LDA predicts that 4H-Ag (+1.2% uniaxial strain along [11-20]) has a calculated bandgap energy of 0.00 eV. In the lab, unstrained Ag (phase not stated) shows a band gap of 0 eV (a metal, no gap).

HSE06 gives Mn7 O12 in Im-3 a calculated bandgap energy of 0.00 eV.